Computed values

F-43m GaSb(110)/F-43m InP(110)
functional: r²SCAN+rVV10 with HSE06 band edges
VBO (film relative to the substrate): 1.08 eV

P-62m CaP(10-10)/F-43m HfPdSn(110)
functional: r²SCAN+rVV10 with HSE06 band edges
VBO (film relative to the substrate): -0.39 eV
CBO (film relative to the substrate): 0.05 eV

Pnma LaRhO₃(110)/I4₁/amd BaCu₂O₂(100)
functional: r²SCAN+rVV10 with HSE06 band edges
VBO (film relative to the substrate): 0.04 eV
CBO (film relative to the substrate): -0.40 eV

R-3m Bi₂GeTe₄(0001)/R-3m GeSb₂Te₄(0001)
functional: r²SCAN+rVV10 with HSE06 band edges
VBO (film relative to the substrate): -0.463 eV
CBO (film relative to the substrate): -0.347 eV

I4₁/amd CaCrO₄(101)/F-43m AlAs(110)
functional: r²SCAN+rVV10 with HSE06 band edges
VBO (film relative to the substrate): -3.19 eV
CBO (film relative to the substrate): -1.61 eV

R-3c AlF₃(01-12)/R-3c TeO₃(01-12)
functional: r²SCAN+rVV10 with HSE06 band edges
VBO (film relative to the substrate): -1.59 eV
CBO (film relative to the substrate): 6.01 eV

F-43m ZnSe(110)/Fm-3m PbSe(100)
functional: r²SCAN+rVV10 with HSE06 band edges
VBO (film relative to the substrate): -1.06 eV

I-42d CuAlSe₂(110)/F-43m SiGe(110)
functional: r²SCAN+rVV10 with dielectric-dependent hybrid r²SCAN band edges
remark: not checked against measurements
VBO (film relative to the substrate): -1.21 eV

F-43m ZrCoBi(110) on Pnma GeS(001)
functional: r²SCAN+rVV10 with HSE06 band edges
VBO (film relative to the substrate): 0.331 eV
CBO (film relative to the substrate): -0.0618 eV

P4/nmm BiOF(001)/Cmcm NaAlF₄(010)
functional: r²SCAN+rVV10 with HSE06 band edges
VBO (film relative to the substrate): 2.32 eV

Ia-3 La₂O₃(110)/Fd-3m Ge(110)
functional: r²SCAN+rVV10 with HSE06 band edges
VBO (film relative to the substrate): -3.05 eV
CBO (film relative to the substrate): 1.19 eV

P6₃/mmc WS₂(0001)/P4/nmm PrOI(001)
functional: r²SCAN+rVV10 with HSE06 band edges
remark: 4f levels left out
VBO (film relative to the substrate): 1.48 eV
CBO (film relative to the substrate): -1.34 eV

Fm-3m RbCl(100)/P-3m1 SnS₂(0001)
functional: r²SCAN+rVV10 with HSE06 band edges
VBO (film relative to the substrate): 0.235 eV
CBO (film relative to the substrate): 4.24 eV

Pnnm In₄Te₃(010)/F-43m BP(110)
functional: r²SCAN+rVV10 with HSE06 band edges
VBO (film relative to the substrate): 0.253 eV
CBO (film relative to the substrate): -1.23 eV

I-42d AgInS₂(103)/Fm-3m MgS(100)
functional: r²SCAN+rVV10 with HSE06 band edges
VBO (film relative to the substrate): 0.72 eV
CBO (film relative to the substrate): -1.66 eV

F-43m InP(100) on F-43m CdS(100), fit 2
functional: r²SCAN+rVV10 with dielectric-dependent hybrid r²SCAN band edges
VBO (film relative to the substrate): 0.85 eV
measured: the interface of InP with CdS: valence band offset 0.77 eV (InP's edge is the higher, (110) face, crystalline CdS on InP(110), photoemission)

R-3m Sr₂NBr(10-14)/P6₃/m Si₃N₄(10-10)
functional: r²SCAN+rVV10 with HSE06 band edges
VBO (film relative to the substrate): 1.97 eV
CBO (film relative to the substrate): -0.941 eV

I-42d CdSiAs₂(110)/F-43m AlAs(110)
functional: r²SCAN+rVV10 with HSE06 band edges
remark: not checked against measurements
VBO (film relative to the substrate): 0.39 eV
CBO (film relative to the substrate): -0.14 eV

P-3m1 MgBr2(0001) on Ibam SiS2(110)
functional: r²SCAN+rVV10 with HSE06 band edges
VBO (film relative to the substrate): -1.03 eV
CBO (film relative to the substrate): 0.552 eV

Fm-3m SrF₂(111)/R-3m RbErS₂(0001)
functional: r²SCAN+rVV10 with HSE06 band edges
remark: 4f levels left out
VBO (film relative to the substrate): -7.24 eV
CBO (film relative to the substrate): -1.33 eV

F-43m BeSe(110)/R-3c Al₂O₃(01-12)
functional: r²SCAN+rVV10 with HSE06 band edges
VBO (film relative to the substrate): 3.21 eV
CBO (film relative to the substrate): -1.65 eV

Fddd Ag₂SO₄(001)/P-3m1 SrMg₂As₂(0001)
functional: r²SCAN+rVV10 with HSE06 band edges
VBO (film relative to the substrate): -1.33 eV
CBO (film relative to the substrate): -0.02 eV

P2₁/c LaVO₄(010)/Cmcm InI(111)
functional: r²SCAN+rVV10 with HSE06 band edges
VBO (film relative to the substrate): -3.63 eV
CBO (film relative to the substrate): 0.0697 eV

P-3m1 SrMg2N2(0001) on P-3m1 Ge2Sb2Te5(0001)
functional: r²SCAN+rVV10 with HSE06 band edges
VBO (film relative to the substrate): -0.21 eV
CBO (film relative to the substrate): 2.40 eV

Pnnm OsSb₂(110)/Fd-3m Ge(110)
functional: r²SCAN+rVV10 with HSE06 band edges
VBO (film relative to the substrate): -0.963 eV
CBO (film relative to the substrate): -0.749 eV

P4/mmm K₂PdCl₄(001)/R-3c IrF₃(10-11)
functional: r²SCAN+rVV10 with HSE06 band edges
VBO (film relative to the substrate): -1.25 eV
CBO (film relative to the substrate): -1.43 eV

F-43m ZnTe(110) on I-42d AgAlTe2(110)
functional: DFT-HSE06
remark: not checked against measurements
VBO (film relative to the substrate): -0.01 eV
CBO (film relative to the substrate): 0.06 eV

Pnma SrHfO3(010) on I-42d MgGeP2(001)
functional: r²SCAN+rVV10 with HSE06 band edges
VBO (film relative to the substrate): -2.55 eV
CBO (film relative to the substrate): 1.11 eV

F-43m InAs(100)/F-43m CdS(100), fit 2
functional: r²SCAN+rVV10 with HSE06 band edges
VBO (film relative to the substrate): 1.10 eV

P-3m1 La₂O₃(0001)/F-43m ZnS(111)B, fit 2
functional: r²SCAN+rVV10 with HSE06 band edges
VBO (film relative to the substrate): -0.802 eV
CBO (film relative to the substrate): 1.07 eV

I-42d CuInS₂(110)/F-43m CuCl(110)
functional: r²SCAN+rVV10 with HSE06 band edges
remark: this method missed its lab check
VBO (film relative to the substrate): 0.00 eV
CBO (film relative to the substrate): -1.18 eV

P6₃/mmc InSe(0001)/I4/mmm Ba₂ZrO₄(001)
functional: r²SCAN+rVV10 with HSE06 band edges
VBO (film relative to the substrate): -0.26 eV
CBO (film relative to the substrate): -3.75 eV